GaBPAs [R3m], +1.2% biaxial strain in the (0001) plane by BEEF-vdW (remark: without LO-TO splitting) => highest-frequency Γ mode without LO–TO splitting 694 cm^-1
amorphous Hf36La26Si26Ti12 oxide by r2SCAN+rVV10 (remark: a learned potential made the glass) => minimum thermal conductivity κ_min at 300 K from the Cahill model 0.84 W m-1 K-1, Cahill–Pohl κ_min(T → ∞) 0.92 W m-1 K-1, longitudinal sound velocity vl 4.59 km/s, vT 2.40 km/s
ErNi2P2 [I4/mmm, tetragonal], (116) surface plane, spin-restricted by DFT-r2SCAN => specific surface energy 1.31 J/m²
Co2MoSi [P4/mmm, tetragonal] by DFT-r2SCAN => resistivity–mean free path product along the worst axis 17.1 ×10⁻¹⁶ Ω m², spin polarization of the current 13 %
Ag5SiS4 [Pmmn, orthorhombic] by DFT-r2SCAN => volume-normalized absorption cross section of a small nanosphere in water (400–700 nm) 7.5 μm²/μm³, volume-normalized absorption cross section of a small nanosphere in water (700–1350 nm) 3.5 μm²/μm³
Fm-3m Au(111) on P63mc PbI2(0001) by r2SCAN+rVV10 (remark: this method failed a lab check: work of separation) => work of interfacial separation 0.426 J/m²
SnSeTe [I2_12_12_1, orthorhombic] by evGW0@r2SCAN => calculated energy band gap 2.27 eV
SrY2O4 [Cmcm, orthorhombic], N_O defect, 4a (0, 0, 0) by DFT-HSE06 => ε(0/+) − Ev 0.86 eV, Ec − ε(0/+) 3.84 eV, ε(-/0) − Ev 2.08 eV, Ec − ε(-/0) 2.62 eV
diamond cubic Si [Fd-3m], Al on Si's site next to Sn on Si's site by DFT-HSE06 (remark: shallow levels aren't counted) => minimum stable charge -1 e
Sr3Pd2Sb3 [Cmcm, orthorhombic] by r2SCAN+rVV10 => Pd 4d orbital occupancy per atom 9.5, palladium 4d band centre (filled states only, Fermi level at zero) -2.83 eV, Sb 5s orbital occupancy per atom 1.7, antimony 5s band centre (filled states only, Fermi level at zero) -9.42 eV, Sb 5p orbital occupancy per atom 4.2, antimony 5p band centre (filled states only, Fermi level at zero) -2.57 eV
Ca4Cu3Zn2P5 [P6_3/mmc, hexagonal], n-type conduction by HSE06 with spin–orbit coupling => Seebeck coefficient at 600 K and a carrier concentration of 1e+18 cm⁻³ -440 uV/K, Seebeck coefficient at 600 K and a carrier concentration of 1e+19 cm⁻³ -474 uV/K, Seebeck coefficient at 600 K and a carrier concentration of 1e+20 cm⁻³ -284 uV/K, Seebeck coefficient at 600 K and a carrier concentration of 1e+21 cm⁻³ -120 uV/K
C8H8F4I2N2 [P2_1/c, monoclinic] by r2SCAN+rVV10 => me* 9.10 mₑ
P2O5 [Fdd2, orthorhombic], Cu_i defect by DFT-HSE06 => ε(+/2+) − Ev 2.14 eV, Ec − ε(+/2+) 5.48 eV, ε(-/+) − Ev 5.18 eV, Ec − ε(-/+) 2.44 eV
argutite (GeO2), temperature: 900, bands: hse06, doping: 21 by Boltzmann transport at a constant relaxation time (r2SCAN's bands fitted to HSE06's, with spin-orbit coupling) => n-type PF_max (900 K, τ = 10 fs) 11.0 μW/(cm K²), maximum n-type power factor along the best axis at 900 K (τ = 10 fs) 13.0 μW/(cm K²), n-type power factor anisotropy at 900 K (best-axis peak over worst-axis value at the same doping) 1.3, CRTA Seebeck coefficient α at a p-type doping level of 10²¹ cm⁻³ and 900 K 127 uV/K, inertial (conductivity) effective mass at 10²¹ holes/cm³ and 900 K 1.81 mₑ, hole complexity factor at 900 K and p = 10²¹ cm⁻³ 0.8
ordered Mg1.5Cd1.5Rh [P-62m, hexagonal] by DFT-r2SCAN => magnetic moment 0.00 μB per atom
β-GaSe [P63/mmc], at 600 K by r2SCAN+rVV10 => median mean free path of heat carriers 62 nm, median group speed of heat-conducting phonon modes 2.2 km/s, median lifetime of heat-carrying phonons 24 ps
LaGaTeO6 [P-31c] by DFT-HSE06 => calculated smallest direct band-gap energy Eg,dir 5.35 eV, calculated SOC-corrected band gap 5.28 eV, calculated smallest same-k valence-to-conduction gap with SOC 5.33 eV
CsPt2Se3 [R-3m] by r2SCAN+rVV10 => ab-plane hole mass 1.5 mₑ, hole eff. mass (c direction) 2.8 mₑ
Ti(NO3)4 [P21/c] by r2SCAN+rVV10 => electron DOS effective mass 23 mₑ, effective density of states at the conduction band edge at 300 K 2.8e+21 per cm³, ΔE to next CB 0.00 eV, hole eff. mass 23 mₑ, mh* (DOS) 19 mₑ, Nv at 300 K 2.1e+21 per cm³
cubic Dy2O3, Dy vacancy diffusion, ion charge: 3, path: the easiest by r2SCAN on a learned potential's paths => E_mig 2.55 eV
GeNTe [C2/m, monoclinic], (023) surface plane, top layer half a plane of Te, then Ge, from the bulk band edges by r2SCAN+rVV10 => E_vac − E_CBM 3.86 eV
ZrCoRuAl [F-43m] by DFT-r2SCAN => mean Bader effective charge QB of Zr 1.55 e, mean Bader effective charge QB of Co -1.02 e, mean Bader effective charge QB of Ru -2.05 e, mean Bader effective charge QB of Al 1.52 e
antiperovskite MgCo3C by DFT-r2SCAN (remark: metallic, and in good metals electrons carry most of the heat) => bulk/shear modulus ratio 1.70, longitudinal sound velocity 7.01 km/s, transverse speed of sound 4.03 km/s, mean acoustic wave velocity 4.47 km/s, Debye temperature 604 K, κ_min 1.7 W m-1 K-1
NiSi–AlGaAs2(001) interface by DFT-r2SCAN => specific interface energy γi 1.45 J/m²